Simulation summary

Compound  Space group  Functional  Result
CuSnF₆ (copper tin fluoride)  P-1  r2SCAN meta-GGA  average partial charge on copper by Bader partitioning 1.49 e; average partial charge on tin by Bader partitioning 2.86 e; average partial charge on fluorine by Bader partitioning -0.72 e
Ni2PtCu  I-4m2  r2SCAN meta-GGA  average partial charge on nickel by Bader partitioning 0.23 e; average partial charge on platinum by Bader partitioning -0.70 e; average partial charge on copper by Bader partitioning 0.23 e
LaYSbO₂  I4mm  r2SCAN meta-GGA  average partial charge on lanthanum by Bader partitioning 1.96 e; average partial charge on yttrium by Bader partitioning 2.11 e; average partial charge on antimony by Bader partitioning -1.28 e; average partial charge on oxygen by Bader partitioning -1.39 e
GeO₂  C2  r2SCAN meta-GGA  average partial charge on germanium by Bader partitioning 2.55 e; average partial charge on oxygen by Bader partitioning -1.28 e